Q: What does PBEsol give for LuFeGe2 (Cmcm)?
A: The cell volume V is 269.9 Å³, the number of formula units Z is 4 and the volume per atom is 16.87 Å³.

Q: What does MACE-MPA-0 (machine-learned potential) give for L12 triiron aluminide (Pm-3m, cubic)?
A: The unit-cell volume (Z = 1) is 47.39 Å³.

Q: What does optB86b-vdW give for trifluorosulfonium tetrafluoroborate (Pnma, orthorhombic)?
A: The volume of the unit cell (36 atoms) is 464.0 Å³.

Task: estimate the LDA result for trinickel tetrasulfide (C2/m, monoclinic).
Answer: volume of the unit cell 186.4 Å³ and number of formula units Z 2

Task: estimate the r2SCAN result for Lu3AlN (Pm-3m, cubic).
Answer: volume of the conventional unit cell (Z = 1) 98.62 Å³

Task: estimate the HSE06+D3 result for CaAl2Se4 (R-3m, rhombohedral).
Answer: volume of the conventional unit cell (hexagonal axes) 517.6 Å³ and number of formula units Z 3

Task: estimate the SevenNet-l3i5 (machine-learned potential) result for A15 Nb3Ga (Pm-3n).
Answer: volume of the conventional unit cell (Z = 2) 140.5 Å³

Q: What does r2SCAN+U+rVV10 give for Rb3KCr2Cl9 (P-3m1, trigonal)?
A: The conventional cell volume is 411.9 Å³ and the number of atoms in the cell is 15.

Q: What does r2SCAN+rVV10 give for La4NiMn3O12 (P-1)?
A: The unit-cell volume (Z = 1) is 232.8 Å³.

Task: estimate the optB88-vdW result for YHfGe (P4/nmm, tetragonal).
Answer: conventional cell volume (6 atoms) 137.9 Å³

Q: What does vdW-DF-cx give for MgAuZn2 (P4/mmm, tetragonal)?
A: The unit cell volume is 63.70 Å³, the number of atoms in the cell is 4 and the volume per atom is 15.93 Å³.

Q: What does r2SCAN give for Ti4Au2C2N (P-3m1, trigonal)?
A: The unit cell volume (9 atoms) is 112.3 Å³.